Calculated properties

Task: estimate the PBEsol result for Nb4MnRuIr6 (C2/m, #12) (remark: doubtful: it relaxed to a cell whose proportions differ from the given one's by over 8%).
Answer: volume of the unit cell 353.6 Å³ and number of formula units Z 2

Q: What does r2SCAN give for HgGaAlSiAs4 (I-4)?
A: The volume of the unit cell (16 atoms) is 374.7 Å³.

Q: What does r2SCAN give for Zn3Al (R-3m, #166)?
A: The volume of the unit cell (hexagonal axes, 12 atoms) is 177.8 Å³.

Task: estimate the PBEsol+D3(BJ) result for BaRaCaTeO6 (F-43m, #216).
Answer: volume of the unit cell (Z = 4) 582.8 Å³ and volume per atom 14.57 Å³